Computed values

formula, functional, remark, result
GaN(100) (F-43m)/RuTe2(100) (Pa-3), r²SCAN+rVV10, -, work of separation per unit area 2.44 J/m^2; shortest interatomic distance across the interface 2.12 Å; interface dipole potential 2.12 eV
LaScO3(100) (Pnma)/CuInS2(110) (I-42d), r²SCAN+rVV10, -, work of separation per unit area 1.08 J/m^2; shortest interatomic distance across the interface 2.18 Å; interface dipole potential -0.703 eV
Fm-3m Co2FeAl(100) on Pmmn CuTe(001), r²SCAN+rVV10, -, work of separation per unit area 1.71 J/m^2; shortest interatomic distance across the interface 2.42 Å; work function difference (Co2FeAl minus CuTe) -0.49 eV
Mo2N(001) with a Pb(111) overlayer, r²SCAN+rVV10, -, interface separation energy 1.70 J/m^2; work of adhesion (capped at twice the metal surface energy) 0.931 J/m^2; θ_c 0 °; interfacial spacing d 2.40 Å
CoSi2(111) (Fm-3m)/GaN(0001)A (P63mc), r²SCAN+rVV10, this method failed a lab check: work of separation, work of separation per unit area 3.07 J/m^2
Y2SiO5(−111) with a Rh(111) overlayer, r²SCAN+rVV10, this method failed a lab check: a work of adhesion's change between two substrates, interface separation energy 1.30 J/m^2; work of adhesion (capped at twice the metal surface energy) 1.30 J/m^2; θ_c 121 °
Li(111) (Im-3m)/Y5Si3(0001) (P63/mcm), r²SCAN+rVV10, -, work of separation per unit area 1.63 J/m^2; shortest interatomic distance across the interface 2.76 Å; work function difference (Li minus Y5Si3) 0.495 eV
Pnma GeS(001) on Cmc21 BaMgF4(010), r²SCAN+rVV10, -, work of separation per unit area 0.179 J/m^2; shortest interatomic distance across the interface 2.85 Å; interface dipole potential 0.123 eV
CaTe(100) (Fm-3m)/InSb(110) (F-43m), r²SCAN+rVV10, -, work of separation per unit area 0.431 J/m^2; shortest interatomic distance across the interface 3.14 Å; interface dipole potential -0.756 eV
AlNbO4(110) (C2/m)/CuCl(110) (F-43m), r²SCAN+rVV10, -, work of separation per unit area 0.61 J/m^2; shortest interatomic distance across the interface 1.88 Å; interface dipole potential -1.15 eV
RuSe2(100) (Pa-3)/FeSe2(101) (Pnnm), r²SCAN+rVV10, -, work of separation per unit area 1.58 J/m^2; shortest interatomic distance across the interface 2.41 Å; interface dipole potential -0.0909 eV
Pnma SrRuO3(010) on I-42m Cu2WS4(001), r²SCAN+rVV10, this method failed a lab check: work of separation, work of separation per unit area 1.26 J/m^2
P4/nmm SnO(001) on F-43m CdSe(100), r²SCAN+rVV10, -, work of separation per unit area 0.27 J/m^2; shortest interatomic distance across the interface 3.07 Å; interface dipole potential -0.84 eV
Sr3BiN(110) (Pm-3m)/Ba2PbO4(001) (I4/mmm), r²SCAN+rVV10, -, work of separation per unit area 0.91 J/m^2; shortest interatomic distance across the interface 2.27 Å
Pnma GeS(001) on R-3c TeO3(01-12), r²SCAN+rVV10, -, work of separation per unit area 1.73 J/m^2; shortest interatomic distance across the interface 1.78 Å; interface dipole potential -4.22 eV
AlInN2(110) (Pmc21) [wurtzite (10-10)]/TlInS2(0001) (P63/mmc), r²SCAN+rVV10, -, work of separation per unit area 0.46 J/m^2; shortest interatomic distance across the interface 2.57 Å; interface dipole potential 0.77 eV
"CaSe(100) (Fm-3m)/CuAlTe2(110) (I-42d), coincidence cell 2", r²SCAN+rVV10, -, work of separation per unit area 0.458 J/m^2; shortest interatomic distance across the interface 2.54 Å; interface dipole potential -1.68 eV
TiSb2(112) (I4/mcm)/VH2(111) (Fm-3m), r²SCAN+rVV10, -, work of separation per unit area 1.23 J/m^2; shortest interatomic distance across the interface 1.96 Å; work function difference (TiSb2 minus VH2) -0.0366 eV
CuAu(101) on Sb2O3(100) (valentinite structure), r²SCAN+rVV10, this method failed a lab check: a work of adhesion's change between two substrates, interface separation energy 0.460 J/m^2; work of adhesion (capped at twice the metal surface energy) 0.459 J/m^2; θ_c 132 °
Pd(001) on RuO2(110) (rutile structure), r²SCAN+rVV10, -, interface separation energy 1.99 J/m^2; work of adhesion (capped at twice the metal surface energy) 1.99 J/m^2; θ_c 93 °; interfacial spacing d 1.51 Å
Bi2Se3O10(110) (C2/c)/Bi2O2Se(103) (I4/mmm), r²SCAN+rVV10, -, work of separation per unit area 0.51 J/m^2; shortest interatomic distance across the interface 2.11 Å; interface dipole potential 0.76 eV
P4/nmm InBi(001) on Fd-3m HfMo2(100), r²SCAN+rVV10, -, work of separation per unit area 2.73 J/m^2; shortest interatomic distance across the interface 2.89 Å; work function difference (InBi minus HfMo2) 0.608 eV
InTe(111) (Fm-3m)/Pt2Te3(0001) (R-3m), r²SCAN+rVV10, -, work of separation per unit area 0.52 J/m^2; shortest interatomic distance across the interface 2.97 Å; work function difference (InTe minus Pt2Te3) -0.51 eV
Al(100) (Fm-3m)/ZnIn2Te4(100) (I-4), r²SCAN+rVV10, this method failed a lab check: work of separation, work of separation per unit area 0.469 J/m^2
YB6(111) with an Ag(001) overlayer, r²SCAN+rVV10, -, interface separation energy 1.46 J/m^2; work of adhesion (capped at twice the metal surface energy) 1.46 J/m^2; θ_c 83 °; interfacial spacing d 1.93 Å
YMg(100) (Pm-3m)/RuP2(101) (Pnnm), r²SCAN+rVV10, this method failed a lab check: work of separation, work of separation per unit area 3.51 J/m^2
"P-3m1 Sc2C(0001) on Fm-3m Pt(111), fit 2", r²SCAN+rVV10, -, work of separation per unit area 5.26 J/m^2; shortest interatomic distance across the interface 2.56 Å; work function difference (Sc2C minus Pt) -1.67 eV
BaTiO3(110) (P4mm)/HfS3(001) (P21/m), r²SCAN+rVV10, -, work of separation per unit area 0.33 J/m^2; shortest interatomic distance across the interface 2.91 Å; interface dipole potential 0.12 eV
LaRhO3(100) (Pnma)/Sb2S3(100) (Pnma), r²SCAN+rVV10, -, work of separation per unit area 1.01 J/m^2; shortest interatomic distance across the interface 2.14 Å; interface dipole potential -0.90 eV
Pnma Cr3C(010) on P-3m1 Ba5Nb4O15(0001), r²SCAN+rVV10, this method failed a lab check: work of separation, work of separation per unit area 1.80 J/m^2
"Fm-3m Rb2S(111) on Fd-3m Ge(100), fit 2", r²SCAN+rVV10, -, work of separation per unit area 0.685 J/m^2; shortest interatomic distance across the interface 2.43 Å; interface dipole potential -3.11 eV
"Ru(0001) (P63/mmc)/Al2O3(0001) (R-3c), coincidence cell 3", r²SCAN+rVV10, this method failed a lab check: work of separation, work of separation per unit area 1.29 J/m^2